formula & space group & functional & result \\
\hline
ordered K1.5Li0.5BeH4 & P-3m1, #164 & r2SCAN & number of 3p electrons per potassium atom in filled states 6.0; barycentre of the filled part of the K 3p band referenced to the valence band edge Ev -12.15 eV; number of 1s electrons per hydrogen atom in filled states 1.2; barycentre of the filled part of the H 1s band referenced to the valence band edge Ev -1.42 eV \\
GaGeV8S16 & P-4m2, #115 & r2SCAN & number of 3d electrons per vanadium atom in filled states 3.8; barycentre of the filled part of the V 3d band referenced to the valence band edge Ev -2.43 eV; number of 3p electrons per sulfur atom in filled states 4.6; barycentre of the filled part of the S 3p band referenced to the valence band edge Ev -3.75 eV \\
ZrVAs & I4/mmm & r2SCAN & number of 4d electrons per zirconium atom in filled states 3.3; occupied Zr 4d band center relative to the Fermi level -2.65 eV; number of 3d electrons per vanadium atom in filled states 4.0; occupied V 3d band center relative to the Fermi level -1.93 eV; number of 4s electrons per arsenic atom in filled states 1.5; occupied As 4s band center relative to the Fermi level -12.45 eV \\
Sr4N2IF & R-3m, #166 & r2SCAN & number of 2p electrons per nitrogen atom in filled states 4.9; barycentre of the filled part of the N 2p band referenced to the valence band edge Ev -0.31 eV; number of 5p electrons per iodine atom in filled states 5.7; barycentre of the filled part of the I 5p band referenced to the valence band edge Ev -3.16 eV; number of 2p electrons per fluorine atom in filled states 5.8; barycentre of the filled part of the F 2p band referenced to the valence band edge Ev -5.89 eV \\